DFT results

crystal  space group  theory  result
Zn₄Si₁₀O₂₃F₂  P1, no. 1  r2SCAN  unit cell volume 548.0 Å³; number of atoms in the cell 39
Hf3V2Sn3  P63/mcm  PBE  unit cell volume 314.6 Å³; number of formula units Z 2
Ge₂SiN₄  P2₁/m, no. 11  LDA  unit cell volume 162.3 Å³; number of formula units Z 2
Pt₂BaP₄  Immm, no. 71  HSE06  unit cell volume 275.9 Å³; number of formula units Z 2; volume per atom 19.70 Å³
Mo₄TaNb  Cmmm, no. 65  r2SCAN  unit cell volume (12 atoms) 196.0 Å³; volume per atom 16.34 Å³
CoRu₃MoTi₃  P4mm, no. 99  r2SCAN  unit cell volume (Z = 1) 113.7 Å³
ScB₃As₄  P4̄m2, no. 115  PET-MAD-S 1.6 (machine-learned potential)  unit cell volume 130.2 Å³; number of formula units Z 1
SrBa₃Ge₂O₆  P3̄m1, no. 164  SevenNet-0 (machine-learned potential)  unit cell volume 233.5 Å³; number of formula units Z 1
cubic MoCaO₃  -  PW91  unit cell volume (Z = 1) 61.49 Å³
Nb₂SrO₄  Pbcm, no. 57  r2SCAN  unit cell volume (28 atoms) 376.6 Å³
tetragonal hafnium(IV) oxide  -  PET-MAD-S 1.6 (machine-learned potential)  unit cell volume (Z = 2) 66.64 Å³
AlNa₂BO₄  Pc, no. 7  r2SCAN  unit cell volume 166.4 Å³; number of atoms in the cell 16
mazorite (Ba₃P₂O₈)  -  r2SCAN  unit cell volume (hexagonal axes) 574.6 Å³; number of formula units Z 3
half-Heusler PdZrGe  -  HSE06  unit cell volume (12 atoms) 228.8 Å³
SrCuLuSe₃  Cmcm, no. 63  PET-OMat-S (machine-learned potential)  unit cell volume 576.0 Å³; number of formula units Z 4
Si₅C  Imm2, no. 44  r²SCAN-L  unit cell volume (Z = 2) 195.1 Å³; volume per atom 16.26 Å³